First-principles data

cubic SrCo$_4$Sb$_{12}$ (space group Im$\bar{3}$, #204) by r²SCAN -> size of the spin moment per cobalt atom with spin-orbit interaction included 0.58 μB, net spin moment with SOC 1.99 μB per formula unit
double perovskite Ca$_2$NiOsO$_6$ by r2SCAN+U -> size of the spin moment per nickel atom with spin-orbit interaction included 1.65 μB, size of the spin moment per osmium atom with spin-orbit interaction included 0.80 μB, net spin moment with SOC 0.10 μB per formula unit
CrNb2Te6 (space group C2/m) by r2SCAN+rVV10 -> size of the spin moment per chromium atom with spin-orbit interaction included 3.09 μB, size of the spin moment per niobium atom with spin-orbit interaction included 0.56 μB
cubic HfTaFeCo (space group F$\bar{4}$3m, #216) by r²SCAN -> size of the spin moment per hafnium atom with spin-orbit interaction included 0.18 μB, size of the spin moment per tantalum atom with spin-orbit interaction included 0.21 μB, size of the spin moment per iron atom with spin-orbit interaction included 1.46 μB, size of the spin moment per cobalt atom with spin-orbit interaction included 1.43 μB, net spin moment with SOC 1.98 μB per formula unit
olivine-type Yb$_2$ZnS$_4$ by r²SCAN -> size of the spin moment per ytterbium atom with spin-orbit interaction included 0.65 μB
tetragonal KPbPuCl$_6$ (space group P4$_2$nm, #102) by r2SCAN+U -> size of the spin moment per plutonium atom with spin-orbit interaction included 4.56 μB, net spin moment with SOC 4.85 μB per formula unit
triclinic K$_2$PbCuF$_8$ (space group P$\bar{1}$, #2) by r²SCAN -> size of the spin moment per copper atom with spin-orbit interaction included 0.73 μB, net spin moment with SOC 1.00 μB per formula unit
orthorhombic Hf$_2$Cr$_4$Si$_5$ (space group Ibam, #72) by r²SCAN -> size of the spin moment per chromium atom with spin-orbit interaction included 1.61 μB
rhombohedral KNa$_2$NpF$_6$ (space group R3, #146) by r²SCAN -> size of the spin moment per neptunium atom with spin-orbit interaction included 3.28 μB, net spin moment with SOC 3.87 μB per formula unit
monoclinic Na$_3$CeNp$_2$N$_6$ (space group C2/m, #12) by r²SCAN -> size of the spin moment per neptunium atom with spin-orbit interaction included 1.28 μB
monoclinic Rb$_2$NpPuSe$_4$ (space group P2/m, #10) by r2SCAN+rVV10 -> size of the spin moment per neptunium atom with spin-orbit interaction included 3.58 μB, size of the spin moment per plutonium atom with spin-orbit interaction included 4.69 μB, net spin moment with SOC 8.72 μB per formula unit
Ba2AmB6O12 (space group R-3) by r²SCAN -> size of the spin moment per americium atom with spin-orbit interaction included 6.08 μB, net spin moment with SOC 6.83 μB per formula unit